DFT results

## YPt2Ga2 (space group I4/mmm)
DFT (r2SCAN) results
cell volume V (10 atoms): 185.8 Å³

## monoclinic zirconium monobromide (space group C2/m)
DFT-PBE results
cell volume V (Z = 20): 1057 Å³

## monoclinic CuPt (space group C2)
PET-OMat-S (machine-learned potential) results
cell volume V: 222.5 Å³
number of formula units Z: 8

## tetragonal Au₃CaSi (space group I4mm)
PET-OMat-S (machine-learned potential) results
cell volume V (Z = 2): 207.9 Å³